strontium fluoride iodide (P4/nmm) | DFT-r2SCAN | energy of formation -3.15 eV/atom
NbRh (P4/mmm) | PET-OMAD-S (machine-learned potential) | energy of formation -0.42 eV/atom
CCl2Nb2 (R-3m) | r2SCAN+rVV10 | energy of formation -1.25 eV/atom
calcium metaborate (Cc) | DFT-PBE | energy of formation -2.65 eV/atom; vs experiment: CaB2O4 (Pbcn): formation enthalpy = -2030.9 kJ/mol, or -3.007 eV/atom (single crystal, 298 K)
Li4O12Pd5 (C2/c) | PBE0 | energy of formation -0.90 eV/atom
AgCu2Ru (P4/mmm) | DFT-PBE (remark: doubtful: it includes the strain energy of another functional's geometry) | energy of formation 0.34 eV/atom
Li5OI3 (P4/m) | DFT-PBE | energy of formation -1.33 eV/atom
Ge2NiY2 (Immm) | DFT-PBEsol | energy of formation -0.82 eV/atom